Q: What does DFT-r2SCAN give for intermetallic Pd2Cu3Zn4 in C2/m?
A: The resistivity times mean free path along worst axis is 11.8 ×10⁻¹⁶ Ω m².

Q: What does DFT-r2SCAN give for intermetallic YMg2Ag2 in I4/mmm?
A: The resistivity times mean free path along worst axis is 12.0 ×10⁻¹⁶ Ω m².

Q: What does DFT-r2SCAN give for intermetallic CoNi3 in I4/mmm?
A: The resistivity times mean free path along worst axis is 6.88 ×10⁻¹⁶ Ω m² and the spin polarisation of current is 50 %.

Task: estimate the DFT-r2SCAN result for the copper gold germanide Cu5Au2Ge in I4/mmm.
Answer: resistivity times mean free path along worst axis 10.6 ×10⁻¹⁶ Ω m²

Task: estimate the DFT-r2SCAN result for intermetallic La8CoIrAu2 in P2/m.
Answer: resistivity times mean free path along worst axis 27.1 ×10⁻¹⁶ Ω m²

Q: What does DFT-r2SCAN give for intermetallic Ti4CoZn in P4/mmm?
A: The resistivity times mean free path along worst axis is 86.6 ×10⁻¹⁶ Ω m².

Task: estimate the DFT-r2SCAN result for intermetallic YNiZn11 in C2/m.
Answer: resistivity times mean free path along worst axis 14.1 ×10⁻¹⁶ Ω m²

Task: estimate the DFT-r2SCAN result for intermetallic CaIr4Zn8 in I4/mmm.
Answer: resistivity times mean free path along worst axis 17.0 ×10⁻¹⁶ Ω m²